Formula	Space group	System	Functional	Remark	Result
Ba2Cu2PaS5	C2/m, #12	-	r2SCAN	-	energy above the convex hull 0.0 meV per atom; cohesive energy of the solid 5.03 eV/atom; calculated density 5.64 g/cm³; SOC-corrected formation energy -1.726 eV/atom
SrCa8Bi6	R-3, #148	-	r2SCAN and r2SCAN+rVV10	-	ion-clamped dielectric constant 8.58; ionic contribution to the dielectric constant 6.06; real part of the refractive index 2.93; Δn 0.172; optical reflectivity at photon energies below E_g 0.241; α_e 92.3 Å³ per formula unit
TiSi2/GaSb (001) interface	-	-	r2SCAN with HSE06 band edges	this method failed a lab check: a barrier's change between two contacts on one III–V crystal; this method failed a lab check: a barrier's change between two nitrides or other such compounds on Si or Ge	φ_Bn 0.334 eV; φ_Bp 0.203 eV
C2H4N4	Cc, #9	-	HSE06+D3(BJ)	-	calculated bandgap energy 6.52 eV
Pr2H2Br3Cl	P3m1	-	r2SCAN+rVV10	4f levels left out	energy above the convex hull 1 meV per atom; calculated density 4.87 g/cm³
Zn2GeSe4	I-42m	-	r2SCAN+rVV10	-	bulk modulus K 44 GPa
BaCoIn6	P4/mmm, #123	-	r2SCAN	-	shortest In–In distance 2.79 angstrom; closest Co–In contact distance 2.81 angstrom; closest Ba–In contact distance 3.68 angstrom
Na2LiMnH6	Fm-3m	-	r2SCAN	-	average volume of sodium atoms by Bader partitioning 8.8 Å³; average volume of lithium atoms by Bader partitioning 3.5 Å³; average volume of manganese atoms by Bader partitioning 11.4 Å³; average volume of hydrogen atoms by Bader partitioning 10.0 Å³
Sr2InRuO6	Fm-3m, #225	-	r2SCAN	-	Sr-site V_zz 0.066 ×10²¹ V/m²; quadrupole asymmetry parameter for strontium 0.00; size of the Sr NMR quadrupolar coupling C_Q 0.484 MHz; highest zero-field quadrupole resonance frequency of the Sr nuclei 0.081 MHz; In-site V_zz -0.017 ×10²¹ V/m²; quadrupole asymmetry parameter for indium 0.00
face-centered cubic cobalt	-	XPS Co 2p signal, reference: CoTe2, in space group 164	r2SCAN	-	XPS binding energy referenced to E_F 778.61 eV; core-level shift (CLS) 0.55 eV; initial-state component of the XPS chemical shift 1.03 eV; screening correction to the initial-state core-level shift -0.47 eV
Hf2SbTe2	R-3m, #166	-	r2SCAN+rVV10	-	absorption cross section per unit volume of a small sphere in water from 400 to 700 nm 10 μm²/μm³; absorption cross section per unit volume of a small sphere in water from 700 to 1350 nm 9.8 μm²/μm³
P63/mmc WSe2(0001) on P-3m1 CaMg2Sb2(10-11)	-	-	r2SCAN+rVV10	-	work of separation per unit area 0.33 J m-2; shortest interatomic distance across the interface 2.84 angstrom; dipole potential step across the interface 0.03 eV